Calculated properties

Compound & Symmetry & Method & Remark & Result \\
\hline
MgAu₂O₄ & I4₁ & DFT (r2SCAN) & - & cell volume V (Z = 4) 333.2 Å³ \\
Ba₆Bi₂SbBr₃ & C2/m & DFT-PBEsol & - & unit-cell volume 984.4 Å³; number of atoms in the cell 24 \\
SnGeO3 & P21/m & rev-vdW-DF2 & doubtful: it relaxed to a cell whose proportions differ from the given one's by over 8% & unit cell volume 136.7 Å³; number of formula units Z 2; volume per atom 13.67 Å³ \\
nickel oxide (NiO) & P4₂/mmc & DFT-PBEsol & - & volume of the unit cell (Z = 2) 38.31 Å³; volume per atom 9.578 Å³ \\
CSi₃ & P4̄m2 & PET-OMat-S (machine-learned potential) & - & conventional cell volume (4 atoms) 59.58 Å³ \\
KH₂N & P2₁/m & r²SCAN+D4 & - & unit cell volume (Z = 2) 103.0 Å³ \\
PdTa₂O₆ & P4₂/mnm & DFT-PBEsol & - & volume of the conventional unit cell (18 atoms) 213.5 Å³ \\
thallium fluoride (TlF) & Pbcm & r²SCAN+rVV10 & - & unit cell volume (8 atoms) 163.6 Å³ \\
hafnium silicate (HfSiO₄) & I4̄m2 & DFT-PBE & - & unit cell volume (12 atoms) 136.9 Å³ \\
CrRh₂Pt & C2/m & SevenNet-0 (machine-learned potential) & - & cell volume 113.5 Å³; number of atoms in the cell 8; volume per atom 14.18 Å³ \\
PbSb & Cmcm & r²SCAN+rVV10 & - & unit cell volume 248.1 Å³; number of atoms in the cell 8 \\
luzonite (Cu₃AsS₄) & - & r²SCAN+rVV10 & - & unit cell volume 286.2 Å³; number of formula units Z 2; volume per atom 17.89 Å³ \\
Na₂HCl & R3̄m & PBE+D2 & - & unit cell volume (hexagonal axes, 12 atoms) 211.6 Å³ \\
Pd₃AuInSn & P3m1 & SevenNet-l3i5 (machine-learned potential) & - & unit cell volume 106.5 Å³; number of atoms in the cell 6; volume per atom 17.74 Å³ \\
H₂GeMoO₆ & R3̄ & DFT (r2SCAN) & - & cell volume (hexagonal axes) 239.2 Å³; number of atoms in the cell 30 \\
In₃AlP₄ & P3m1 & DFT-PBEsol & - & conventional cell volume 192.6 Å³; number of formula units Z 1 \\
WMoS3Se & Cm & PBE+D3(BJ) & - & volume of the unit cell (24 atoms) 428.4 Å³ \\
Cd3S2Te & Cm & hybrid DFT (HSE06) & - & unit-cell volume (Z = 4) 685.3 Å³ \\
YGeS3 & P21/c & DFT (r2SCAN) & - & unit cell volume 446.4 Å³; number of formula units Z 4 \\
Bi₂Pd & I4/mmm & r²SCAN+rVV10 & - & volume of the conventional unit cell (Z = 2) 147.5 Å³; volume per atom 24.58 Å³ \\
dibarium nitride (Ba₂N) & R3̄m & DFT-PBEsol & - & cell volume V (hexagonal axes, Z = 3) 298.9 Å³ \\
W2Mo2SeTe7 & P3m1 & rev-vdW-DF2 & - & unit-cell volume (12 atoms) 297.0 Å³ \\
Rh₃Sn₄ & C2/m & DFT (r2SCAN) & - & unit cell volume (Z = 2) 279.6 Å³ \\
Cs₂Cd₃Te₄ & Ibam & LAK & - & unit-cell volume 1483 Å³; number of formula units Z 4 \\
Sr₂TiPbO₆ & P4/mmm & SevenNet-0 (machine-learned potential) & - & volume of the unit cell (Z = 1) 139.6 Å³ \\
Ti₂Sn & P6₃/mmc & SCAN & - & conventional cell volume 107.8 Å³; number of atoms in the cell 6; volume per atom 17.96 Å³ \\
PbSn3Se4 & Cmmm & DFT-PBEsol & - & cell volume (16 atoms) 428.9 Å³; volume per atom 26.80 Å³ \\
Rh4As4Se3S & Cm & DFT (r2SCAN) & - & cell volume V 430.3 Å³; number of formula units Z 2; volume per atom 17.93 Å³ \\
GeHfO₄ & P2₁/m & SevenNet-0 (machine-learned potential) & - & volume of the conventional unit cell (Z = 2) 218.0 Å³ \\
SiGe & Ama2 & GFN1-xTB (tight binding) & - & unit-cell volume 369.5 Å³; number of formula units Z 8 \\
tetragonal lithium lutetium fluoride & - & DFT (LDA) & - & volume of the unit cell (24 atoms) 263.5 Å³ \\
Cu₂ZnSnS₂Se₂ & Fmm2 & DFT (LDA) & - & volume of the unit cell (32 atoms) 654.4 Å³ \\